First-principles data

## SrMg2As2O8 (R-3)
MACE-MPA-0 (machine-learned potential) results
cell volume (hexagonal axes): 492.7 Å³
number of formula units Z: 3

## Nb2BSb (P6_3/mmc)
PET-OMAD-S (machine-learned potential) results
cell volume: 129.1 Å³
number of atoms in the cell: 8
volume per atom: 16.14 Å³

## Mg8SeTe7 (Pmm2)
DFT (LDA) results
cell volume: 513.4 Å³
number of formula units Z: 1

## Sn4C3Ge (R3m)
rev-vdW-DF2 results
conventional cell volume (hexagonal axes, 24 atoms): 456.2 Å³

## wurtzite GaN (P63mc)
DFT-PBEsol results
unit-cell volume: 45.43 Å³
number of atoms in the cell: 4

## Cd2SSe (P-4m2)
DFT-r2SCAN results
unit cell volume: 108.6 Å³
number of atoms in the cell: 4

## Sr4Ni3O10 (P2_1/c)
DFT-r2SCAN results
unit cell volume (34 atoms): 415.8 Å³

## Li2YLuS4 (I-4m2)
WC results
unit-cell volume (Z = 2): 310.6 Å³

## MgSnP2O7 (P-1)
DFT-r2SCAN results
unit-cell volume: 277.9 Å³
number of formula units Z: 2

## Ta3C (Cmmm)
DFT-r2SCAN results
cell volume: 121.4 Å³
number of atoms in the cell: 8

## Ti3Ge (Cmcm)
mBEEF results
unit cell volume (16 atoms): 253.9 Å³
volume per atom: 15.87 Å³

## wurtzite CdS (P63mc)
DFT-r2SCAN results
unit-cell volume (Z = 2): 101.9 Å³
volume per atom: 25.47 Å³

## Y3N2 (R-3m)
r2SCAN+rVV10 results
unit cell volume (hexagonal axes): 275.4 Å³
number of formula units Z: 3

## Mo (Fm-3m)
DFT-r2SCAN results
volume of the conventional unit cell: 63.40 Å³
number of atoms in the cell: 4

## BaY2NiO5 (Immm)
r2SCAN+U results
unit cell volume (18 atoms): 246.6 Å³

## alpha-ZrSi (Pnma)
BEEF-vdW results
volume of the conventional unit cell (8 atoms): 141.5 Å³